Calculated properties

MoCrMnAl (No. 216) by PBEsol+DMFT => Sommerfeld coefficient 26.856 mJ/(mol K²)
Na2BaGdF8 (No. 119) by r²SCAN => formation energy relative to the convex hull 94 meV/atom, crystal binding energy relative to isolated atoms 4.70 eV/atom, density of states at the Fermi level 0.85 per eV per atom, unenhanced Sommerfeld coefficient γ 24.0 mJ/(mol K²), theoretical density 4.47 g cm⁻³
BiRh3Te5 (P2/m) by r²SCAN => formation energy relative to the convex hull 21 meV/atom, crystal binding energy relative to isolated atoms 3.76 eV/atom, density of states at the Fermi level 0.55 per eV per atom, unenhanced Sommerfeld coefficient γ 11.79 mJ/(mol K²), theoretical density 8.78 g cm⁻³, formation energy per atom including spin-orbit coupling -0.413 eV/atom
ZnAlPS (No. 160) by a learned potential, quasi-harmonic to first order, at constant pressure, without any electrons' part, on a structure that the potential relaxed and DFT didn't => constant-pressure heat capacity at 300 K from a machine-learning potential 85.6 J/(mol K)
Fe8Be8AlSi7 (No. 107), double counting: fixed, bands: r2scan, kelvin: 600 by r²SCAN+DMFT at 600 K with a fixed double counting => magnetic-ion character at the poorer band edge in DMFT, set to 0 if gapless or if a wide band determines the gap 0.00 %, electronic heat capacity coefficient by DMFT 19 mJ/(mol K²)
Ba2MgBi2 (Cmc21) by r²SCAN+rVV10 => C_V,m at 50 K 73.5 J/(mol K), C_V,m at 100 K 104.0 J/(mol K), C_V,m at 200 K 118.5 J/(mol K), C_V,m at 298 K 122.0 J/(mol K), C_V,m at 600 K 124.0 J/(mol K), C_V,m at 1000 K 124.5 J/(mol K)
Sr2In2Sn (No. 12) by r²SCAN => formation energy relative to the convex hull 98 meV/atom, crystal binding energy relative to isolated atoms 2.92 eV/atom, density of states at the Fermi level 0.28 per eV per atom, unenhanced Sommerfeld coefficient γ 3.30 mJ/(mol K²), theoretical density 5.18 g cm⁻³, formation energy per atom including spin-orbit coupling -0.597 eV/atom
ErCoSn (No. 62) by r²SCAN => formation energy relative to the convex hull 27 meV/atom, density of states at the Fermi level 0.53 per eV per atom, unenhanced Sommerfeld coefficient γ 3.75 mJ/(mol K²), theoretical density 9.36 g cm⁻³, total moment (4f moments not included) 0.00 μB per formula unit, formation energy per atom including spin-orbit coupling -0.500 eV/atom
stannite copper cobalt tin sulfide (Cu2CoSnS4) by r²SCAN => vibrational entropy S_vib at T = 50 K 28.0 J/(mol K), vibrational entropy S_vib at T = 100 K 82.4 J/(mol K), vibrational entropy S_vib at T = 200 K 177.6 J/(mol K), vibrational entropy S_vib at T = 298 K 246.4 J/(mol K), vibrational entropy S_vib at T = 600 K 378.4 J/(mol K), vibrational entropy S_vib at T = 1000 K 479.2 J/(mol K)
Zn3Al2S6 (R3) by r²SCAN => C_V,m at 50 K 56 J/(mol K), C_V,m at 100 K 125 J/(mol K), C_V,m at 200 K 207 J/(mol K), C_V,m at 298 K 239 J/(mol K), C_V,m at 600 K 265 J/(mol K), C_V,m at 1000 K 271 J/(mol K)
Y3PdZn2 (P4/mmm) by PBEsol+DMFT => Sommerfeld coefficient 9.414 mJ/(mol K²)
TaNiAl (Imma) by r²SCAN => formation energy relative to the convex hull 0.0 meV/atom, crystal binding energy relative to isolated atoms 5.89 eV/atom, density of states at the Fermi level 0.62 per eV per atom, unenhanced Sommerfeld coefficient γ 4.38 mJ/(mol K²), theoretical density 10.67 g cm⁻³, formation energy per atom including spin-orbit coupling -0.492 eV/atom
CoIn2 (010) surface (No. 70), t_film = 4.7 Å by PBEsol+DMFT => Sommerfeld coefficient 10.605 mJ/(mol K²)
PuVBr6 (C2/m) by r²SCAN+U+rVV10 => formation energy relative to the convex hull 73 meV/atom, density of states at the Fermi level 0.31 per eV per atom, unenhanced Sommerfeld coefficient γ 5.92 mJ/(mol K²), theoretical density 5.28 g cm⁻³, formation energy per atom including spin-orbit coupling -1.414 eV/atom
RhPS (No. 198) by r²SCAN => lowest Γ-point phonon frequency excluding acoustic modes (imaginary reported as negative) 167.9 cm-1, coefficient of linear expansion at 300 K averaged over the three principal axes 6.082 ppm/K, Grüneisen coefficient at a temperature of 300 K 1.394, C_p at 300 K 62.40 J/(mol K), entropy at 298.15 K 57.96 J/(mol K)
Be2SnSiP4 (No. 82) by r²SCAN => C_V,m at 50 K 20.8 J/(mol K), C_V,m at 100 K 60.0 J/(mol K), C_V,m at 200 K 123.2 J/(mol K), C_V,m at 298 K 156.0 J/(mol K), C_V,m at 600 K 187.2 J/(mol K), C_V,m at 1000 K 194.4 J/(mol K)
Ce4ZnSe3 (No. 221) by r²SCAN+rVV10 => formation energy relative to the convex hull 39 meV/atom, crystal binding energy relative to isolated atoms 5.02 eV/atom, density of states at the Fermi level 0.65 per eV per atom, unenhanced Sommerfeld coefficient γ 12.24 mJ/(mol K²), theoretical density 6.54 g cm⁻³
Sr2Pt4Ge3As (No. 115) by r²SCAN => formation energy relative to the convex hull 26 meV/atom, crystal binding energy relative to isolated atoms 4.93 eV/atom, density of states at the Fermi level 0.42 per eV per atom, unenhanced Sommerfeld coefficient γ 10.0 mJ/(mol K²), theoretical density 10.46 g cm⁻³, formation energy per atom including spin-orbit coupling -0.828 eV/atom
HgGa4P4Se (R3m) by r²SCAN => C_V,m at 50 K 64 J/(mol K), C_V,m at 100 K 128 J/(mol K), C_V,m at 200 K 198 J/(mol K), C_V,m at 298 K 223 J/(mol K), C_V,m at 600 K 242 J/(mol K), C_V,m at 1000 K 247 J/(mol K)
GaAlSb2 (P-4m2) by r²SCAN+rVV10 => vibrational entropy S_vib at T = 50 K 20.4 J/(mol K), vibrational entropy S_vib at T = 100 K 52.8 J/(mol K), vibrational entropy S_vib at T = 200 K 104.4 J/(mol K), vibrational entropy S_vib at T = 298 K 140.0 J/(mol K), vibrational entropy S_vib at T = 600 K 207.2 J/(mol K), vibrational entropy S_vib at T = 1000 K 257.6 J/(mol K)
Ag7Se3S (No. 8) by r²SCAN => formation energy relative to the convex hull 43 meV/atom, crystal binding energy relative to isolated atoms 2.87 eV/atom, density of states at the Fermi level 0.38 per eV per atom, unenhanced Sommerfeld coefficient γ 9.7 mJ/(mol K²), theoretical density 7.01 g cm⁻³
Mg2CdS3 (No. 36), temperature: 300 by self-consistent phonons (a learned potential corrected by r²SCAN+rVV10, on DFT's structure as the potential relaxed it when warm) => lattice vibrational entropy at T = 300 K (SCPH, ML force field corrected to r2SCAN) 171.0 J/(mol K), onset temperature of phonon stability (SCPH, ML potential corrected to r²SCAN) 0.0 K, σ^A (300 K, SCPH, r2SCAN-corrected MLIP, no zero-point motion) 0.22
Fe5Ni2Ir (No. 139) by r²SCAN => formation energy relative to the convex hull 64 meV/atom, crystal binding energy relative to isolated atoms 5.04 eV/atom, density of states at the Fermi level 0.77 per eV per atom, unenhanced Sommerfeld coefficient γ 14.48 mJ/(mol K²), theoretical density 10.04 g cm⁻³, formation energy per atom including spin-orbit coupling -0.069 eV/atom
CaSnAs (P4/nmm) by r²SCAN+rVV10 => formation energy relative to the convex hull 0.0 meV/atom, crystal binding energy relative to isolated atoms 3.79 eV/atom, density of states at the Fermi level 0.24 per eV per atom, unenhanced Sommerfeld coefficient γ 1.68 mJ/(mol K²), theoretical density 4.84 g cm⁻³, formation energy per atom including spin-orbit coupling -0.880 eV/atom